Values from experiment

| formula | Sommerfeld coefficient [mJ/(mol K²)], experimental |
|---|---|
| CeFe4Sb12 (Im-3, filled skutterudite) | 63.8 |
| YbFe4Sb12 (polycrystal, filled skutterudite, approximate, fit from 5 to 15 K; rises at lower temperature) | 75 |
| Zn | 0.594 |
| UB2C (polycrystal, β, rhombohedral, C/T at 1.12 K, not extrapolated; about 10% UBC impurity, 1.12 K) | 35 |
| UBe13 (Fm-3c, NaZn13 type) | 1100 |
| Ag (1 to 4 K) | 0.66 |
| U2Pt2In (P4/mbm, U3Si2 type) | 850 |
| HfV2 | 65.1 |